{"formula": "IrAt₃", "sg": "C2/m, monoclinic", "xc": "r²SCAN shifted to the HSE06 gap + SOC", "computed offset of the absorption onset above the band gap [eV]": 0.24, "energy at which direct absorption first reaches 10 per micrometre [eV]": 1.52, "linear absorption coefficient (direct transitions, 589 nm) [per μm]": 31, "η_max of an ideal 0.5 μm thick solar cell (direct transitions only) [%]": 25.1}
{"formula": "RbCrSe₂", "sg": "R3m, rhombohedral", "xc": "r²SCAN shifted to the HSE06 gap", "computed offset of the absorption onset above the band gap [eV]": 0.51, "energy at which direct absorption first reaches 10 per micrometre [eV]": 2.37, "linear absorption coefficient (direct transitions, 589 nm) [per μm]": 0.00, "η_max of an ideal 0.5 μm thick solar cell (direct transitions only) [%]": 14.0}
{"formula": "HgVAsO₆", "sg": "P312, trigonal", "xc": "r²SCAN shifted to the HSE06 gap", "computed offset of the absorption onset above the band gap [eV]": 0.60, "energy at which direct absorption first reaches 10 per micrometre [eV]": 3.30, "linear absorption coefficient (direct transitions, 589 nm) [per μm]": 0.00, "η_max of an ideal 0.5 μm thick solar cell (direct transitions only) [%]": 6.0}
{"formula": "CsRbZn₂As₂", "sg": "P-3m1, trigonal", "xc": "r²SCAN+rVV10 shifted to the HSE06 gap", "computed offset of the absorption onset above the band gap [eV]": 0.03, "energy at which direct absorption first reaches 10 per micrometre [eV]": 1.88, "linear absorption coefficient (direct transitions, 589 nm) [per μm]": 15, "η_max of an ideal 0.5 μm thick solar cell (direct transitions only) [%]": 31.6}
{"formula": "Ag₂ZnO₄", "sg": "I4₁/a, tetragonal", "xc": "r²SCAN shifted to the HSE06 gap", "computed offset of the absorption onset above the band gap [eV]": 0.09, "energy at which direct absorption first reaches 10 per micrometre [eV]": 2.47, "linear absorption coefficient (direct transitions, 589 nm) [per μm]": 0.00, "η_max of an ideal 0.5 μm thick solar cell (direct transitions only) [%]": 16.3}
{"formula": "clinopyroxene NaMnGe₂O₆", "xc": "r²SCAN+U shifted to the HSE06 gap", "computed offset of the absorption onset above the band gap [eV]": 0.19, "energy at which direct absorption first reaches 10 per micrometre [eV]": 3.69, "linear absorption coefficient (direct transitions, 589 nm) [per μm]": 0.00, "η_max of an ideal 0.5 μm thick solar cell (direct transitions only) [%]": 5.7}
{"formula": "Sr4Fe4O11", "sg": "Pnnm", "xc": "r²SCAN+U shifted to the HSE06 gap", "computed offset of the absorption onset above the band gap [eV]": 0.09, "energy at which direct absorption first reaches 10 per micrometre [eV]": 1.08, "linear absorption coefficient (direct transitions, 589 nm) [per μm]": 19, "η_max of an ideal 0.5 μm thick solar cell (direct transitions only) [%]": 20.3}
{"formula": "Sr₄GeTeI₂", "sg": "P2/m, monoclinic", "xc": "r²SCAN+rVV10 shifted to the HSE06 gap", "computed offset of the absorption onset above the band gap [eV]": 0.05, "energy at which direct absorption first reaches 10 per micrometre [eV]": 1.75, "linear absorption coefficient (direct transitions, 589 nm) [per μm]": 15, "η_max of an ideal 0.5 μm thick solar cell (direct transitions only) [%]": 15.7}
{"formula": "Na3AmF8", "sg": "I4/mmm", "xc": "r²SCAN shifted to the HSE06 gap", "computed offset of the absorption onset above the band gap [eV]": 0.87, "energy at which direct absorption first reaches 10 per micrometre [eV]": 3.39, "linear absorption coefficient (direct transitions, 589 nm) [per μm]": 0.00, "η_max of an ideal 0.5 μm thick solar cell (direct transitions only) [%]": 6.0}
{"formula": "Na₃La₂TmTe₆", "sg": "C2/m, monoclinic", "xc": "r²SCAN+rVV10 shifted to the HSE06 gap", "remark": "4f levels left out", "computed offset of the absorption onset above the band gap [eV]": 0.75, "energy at which direct absorption first reaches 10 per micrometre [eV]": 2.88, "linear absorption coefficient (direct transitions, 589 nm) [per μm]": 0.00, "η_max of an ideal 0.5 μm thick solar cell (direct transitions only) [%]": 6.3}
{"formula": "LiFeI4", "sg": "P-42c", "xc": "r²SCAN+U+rVV10 shifted to the HSE06 gap", "computed offset of the absorption onset above the band gap [eV]": 0.06, "energy at which direct absorption first reaches 10 per micrometre [eV]": 2.49, "linear absorption coefficient (direct transitions, 589 nm) [per μm]": 0.00, "η_max of an ideal 0.5 μm thick solar cell (direct transitions only) [%]": 16.5}
{"formula": "Bi4GeS7", "sg": "P-3m1", "xc": "r²SCAN+rVV10 shifted to the HSE06 gap", "computed offset of the absorption onset above the band gap [eV]": 0.46, "energy at which direct absorption first reaches 10 per micrometre [eV]": 2.06, "linear absorption coefficient (direct transitions, 589 nm) [per μm]": 13, "η_max of an ideal 0.5 μm thick solar cell (direct transitions only) [%]": 22.6}
{"formula": "K₂Fe₂NpO₆", "sg": "Cm, monoclinic", "xc": "r²SCAN+U shifted to the HSE06 gap", "computed offset of the absorption onset above the band gap [eV]": 0.03, "energy at which direct absorption first reaches 10 per micrometre [eV]": 2.28, "linear absorption coefficient (direct transitions, 589 nm) [per μm]": 3.2, "η_max of an ideal 0.5 μm thick solar cell (direct transitions only) [%]": 20.2}
{"formula": "CaBiCuS₃", "sg": "P2₁/m, monoclinic", "xc": "r²SCAN shifted to the HSE06 gap + SOC", "computed offset of the absorption onset above the band gap [eV]": 0.36, "energy at which direct absorption first reaches 10 per micrometre [eV]": 2.31, "linear absorption coefficient (direct transitions, 589 nm) [per μm]": 3.7, "η_max of an ideal 0.5 μm thick solar cell (direct transitions only) [%]": 23.6}
{"formula": "strontium hafnium sulfide", "sg": "R3c, rhombohedral", "xc": "r²SCAN shifted to the HSE06 gap", "computed offset of the absorption onset above the band gap [eV]": 0.07, "energy at which direct absorption first reaches 10 per micrometre [eV]": 2.65, "linear absorption coefficient (direct transitions, 589 nm) [per μm]": 0.00, "η_max of an ideal 0.5 μm thick solar cell (direct transitions only) [%]": 14.6}
{"formula": "SnAs₄Se₇", "sg": "P-3m1, trigonal", "xc": "r²SCAN+rVV10 shifted to the HSE06 gap", "computed offset of the absorption onset above the band gap [eV]": 0.23, "energy at which direct absorption first reaches 10 per micrometre [eV]": 1.13, "linear absorption coefficient (direct transitions, 589 nm) [per μm]": 76, "η_max of an ideal 0.5 μm thick solar cell (direct transitions only) [%]": 12.6}
{"formula": "Ce₃Ti₂N₆", "sg": "I4/mmm, tetragonal", "xc": "r²SCAN shifted to the HSE06 gap", "computed offset of the absorption onset above the band gap [eV]": 0.00, "energy at which direct absorption first reaches 10 per micrometre [eV]": 1.38, "linear absorption coefficient (direct transitions, 589 nm) [per μm]": 3.4, "η_max of an ideal 0.5 μm thick solar cell (direct transitions only) [%]": 32.8}
{"formula": "Rb₂La₂USe₆", "sg": "C2/m, monoclinic", "xc": "r²SCAN+rVV10 shifted to the HSE06 gap", "computed offset of the absorption onset above the band gap [eV]": 0.87, "energy at which direct absorption first reaches 10 per micrometre [eV]": 3.90, "linear absorption coefficient (direct transitions, 589 nm) [per μm]": 0.00, "η_max of an ideal 0.5 μm thick solar cell (direct transitions only) [%]": 2.9}
{"formula": "C₃₆H₄₂O₂", "sg": "P-1, triclinic", "xc": "r²SCAN+rVV10 shifted to the HSE06 gap", "computed offset of the absorption onset above the band gap [eV]": 0.04, "energy at which direct absorption first reaches 10 per micrometre [eV]": 2.67, "linear absorption coefficient (direct transitions, 589 nm) [per μm]": 0.00, "η_max of an ideal 0.5 μm thick solar cell (direct transitions only) [%]": 5.9}
{"formula": "LiAg3Pt2O6", "sg": "C2/m", "xc": "r²SCAN shifted to the HSE06 gap", "computed offset of the absorption onset above the band gap [eV]": 0.46, "energy at which direct absorption first reaches 10 per micrometre [eV]": 3.15, "linear absorption coefficient (direct transitions, 589 nm) [per μm]": 0.00, "η_max of an ideal 0.5 μm thick solar cell (direct transitions only) [%]": 6.5}
{"formula": "YCmS₃", "sg": "Cmcm, orthorhombic", "xc": "r²SCAN shifted to the HSE06 gap", "computed offset of the absorption onset above the band gap [eV]": 0.99, "energy at which direct absorption first reaches 10 per micrometre [eV]": 3.18, "linear absorption coefficient (direct transitions, 589 nm) [per μm]": 0.020, "η_max of an ideal 0.5 μm thick solar cell (direct transitions only) [%]": 7.6}
{"formula": "C₁₁H₁₀N₂O₃S", "sg": "P-1, triclinic", "xc": "r²SCAN+rVV10 shifted to the HSE06 gap", "computed offset of the absorption onset above the band gap [eV]": 0.04, "energy at which direct absorption first reaches 10 per micrometre [eV]": 2.83, "η_max of an ideal 0.5 μm thick solar cell (direct transitions only) [%]": 20.2}
{"formula": "LaCuO₃", "sg": "Ama2, orthorhombic", "xc": "r²SCAN shifted to the HSE06 gap", "computed offset of the absorption onset above the band gap [eV]": 0.24, "energy at which direct absorption first reaches 10 per micrometre [eV]": 2.90, "linear absorption coefficient (direct transitions, 589 nm) [per μm]": 0.00, "η_max of an ideal 0.5 μm thick solar cell (direct transitions only) [%]": 8.3}
{"formula": "KAgFe₂Br₈", "sg": "P-3, trigonal", "xc": "r²SCAN+U+rVV10 shifted to the HSE06 gap", "computed offset of the absorption onset above the band gap [eV]": 0.01, "energy at which direct absorption first reaches 10 per micrometre [eV]": 2.57, "linear absorption coefficient (direct transitions, 589 nm) [per μm]": 0.00, "η_max of an ideal 0.5 μm thick solar cell (direct transitions only) [%]": 13.1}